Simulation summary

Pd5Sb2Te2 (C2/m)
functional: r2SCAN
N(EF): 0.41 per eV per atom

Sn2ClF5 (I4mm)
functional: LDA
me*: 0.47 m_0